DFT results

With GFN1-xTB (tight binding), we obtain for B$_{4}$N$_{3}$As in Pmm2, No. 25 (remark: doubtful: it relaxed to a cell whose proportions differ from the given one's by over 8%) a unit cell volume of 82.34 Å³, a number of formula units Z of 1 and a volume per atom of 10.29 Å³.

With PBEsol, we obtain for Cu$_{4}$Co$_{4}$YLaAs$_{4}$ in Pm, No. 6 a unit cell volume of 202.1 Å³ and a number of atoms in the cell of 14.

Calculations on δ-Pd2Al3 in P-3m1 with optB88-vdW yield a unit cell volume of 81.49 Å³ and a number of formula units Z of 1.

Calculations on Al$_{4}$Ti$_{2}$Hf$_{3}$ in C2/m, No. 12 with r2SCAN yield a cell volume V of 327.4 Å³, a number of atoms in the cell of 18 and a volume per atom of 18.19 Å³.

Calculations on Li2WO3(TeO3) in P21/c with PBE0 yield a cell volume of 491.2 Å³ and a number of atoms in the cell of 40.

Calculations on PtCu in P4/mmm with MEAM (force field) yield a cell volume V (2 atoms) of 27.01 Å³ and a volume per atom of 13.50 Å³.

Calculations on Au$_{3}$La$_{4}$Ge in Pmm2, No. 25 with r2SCAN yield a cell volume V (Z = 1) of 222.7 Å³ and a volume per atom of 27.84 Å³.

With r2SCAN+rVV10, we obtain for SnZnY in P6$_{3}$/mmc, No. 194 a cell volume (12 atoms) of 273.8 Å³.